Simulation summary

## ordered GeS0.5Se0.5 in P21/m
r2SCAN+rVV10 results
volume of the unit cell (8 atoms): 178.9 Å³

## body-centered cubic sodium
TPSS results
remark: doubtful: the cell isn't fully relaxed
unit cell volume (2 atoms): 76.23 Å³

## ScOI in Pmmn
r2SCAN+rVV10 results
unit cell volume (6 atoms): 138.6 Å³

## Cr2Rh4Ga7 in R-3m
r2SCAN meta-GGA results
cell volume (hexagonal axes, Z = 3): 564.3 Å³
volume per atom: 14.47 Å³

## HfSiC2 in P3m1
GGA-PBEsol results
unit-cell volume (4 atoms): 51.83 Å³

## Pt2InSe3 in P-3m1
vdW-DF3-opt2 results
volume of the unit cell (12 atoms): 258.1 Å³
volume per atom: 21.51 Å³

## Ag2HgSiSe4 in I-42m
HSE06 hybrid DFT results
unit-cell volume (Z = 2): 416.2 Å³

## Ca5As3 in I4/mcm
GGA-PBE results
unit cell volume: 862.4 Å³
number of atoms in the cell: 32

## orthorhombic silver indium sulfide
GGA-PBEsol results
unit cell volume (Z = 4): 381.8 Å³

## Ca3Pt3Al8 in C2/m
r2SCAN meta-GGA results
volume of the unit cell: 520.5 Å³
number of atoms in the cell: 28
volume per atom: 18.59 Å³

## CaF2-type PtGa2
GGA-PBE results
volume of the conventional unit cell (Z = 4): 217.1 Å³

## Ti2CoRuPt2Al2 in C222
GGA-PBEsol results
cell volume (Z = 2): 221.7 Å³
volume per atom: 13.86 Å³

## LaIrAl6 in P4/mmm
r2SCAN meta-GGA results
unit cell volume (Z = 1): 155.1 Å³

## Cu2HgSiTe2S2 in Fmm2
r2SCAN meta-GGA results
conventional cell volume: 755.8 Å³
number of atoms in the cell: 32

## MgY3Pd2CuAl2 in Amm2
r2SCAN meta-GGA results
unit cell volume (18 atoms): 363.0 Å³

## MoIr3Al2 in P4/mmm
vdW-DF-cx results
unit cell volume (Z = 1): 83.74 Å³

## CsBiS2 in R3m
MACE-MPA-0 (machine-learned potential) results
unit cell volume (hexagonal axes, 12 atoms): 379.4 Å³

## TaTi5O12 in C2/m
GGA-PBEsol results
volume of the conventional unit cell: 382.1 Å³
number of atoms in the cell: 36

## PmHICl in R3m
r2SCAN+rVV10 results
volume of the unit cell (hexagonal axes, 12 atoms): 293.4 Å³

## GdHfF7 in P21
PBE+U results
unit-cell volume: 294.7 Å³
number of formula units Z: 2

## antifluorite Na2Se in Fm-3m
WC results
conventional cell volume: 313.9 Å³
number of formula units Z: 4

## Sc2SbS in C2/m
r2SCAN meta-GGA results
cell volume V: 170.3 Å³
number of atoms in the cell: 8
volume per atom: 21.28 Å³

## SnPbSi4Ge6 in C2
rVV10 results
unit cell volume (Z = 2): 611.0 Å³

## NaMnC in P4/nmm
r2SCAN meta-GGA results
unit cell volume: 78.48 Å³
number of formula units Z: 2

## LiCdAs in R-3m
rev-vdW-DF2 results
cell volume (hexagonal axes): 394.1 Å³
number of atoms in the cell: 18

## BAl6Sb3As4 in C2/m
HSE06 hybrid DFT results
unit cell volume (28 atoms): 547.0 Å³

## TiRhAl2 in P4/mmm
PET-OMAD-S (machine-learned potential) results
cell volume V (4 atoms): 58.21 Å³

## Sc2TlSe in R3m
r2SCAN meta-GGA results
unit cell volume (hexagonal axes): 273.6 Å³
number of atoms in the cell: 12
volume per atom: 22.80 Å³

## YSbSe4 in Pc
HSE06+D3 results
unit-cell volume (Z = 2): 295.2 Å³
volume per atom: 24.60 Å³

## ordered Rb1.5Na0.5CrO4 in P-3m1
r2SCAN meta-GGA results
cell volume V: 238.1 Å³
number of atoms in the cell: 14

## K2Ni3S4 in Fddd
r2SCAN+rVV10 results
unit-cell volume (72 atoms): 1453 Å³

## Hg3BeS2Se2 in Cmm2
LAK results
unit-cell volume: 407.8 Å³
number of atoms in the cell: 16